Simulation summary

1. monoclinic La3NiAg (No. 12): r2SCAN meta-GGA NN La–Ni separation 2.68 Å, nearest-neighbour spacing d(Ag–Ag) 2.77 Å, NN La–Ag separation 3.18 Å
2. Pb6Sb2AsI3 (C2/m): r²SCAN+rVV10 main component Vzz of the EFG tensor at Sb -7.45 ×10²¹ V/m², asymmetry parameter of the electric field gradient at Sb 0.01, absolute value of the nuclear quadrupole coupling constant of antimony 97.8 MHz, highest Sb NQR frequency 29.3 MHz, main component Vzz of the EFG tensor at As -2.08 ×10²¹ V/m², asymmetry parameter of the electric field gradient at As 0.01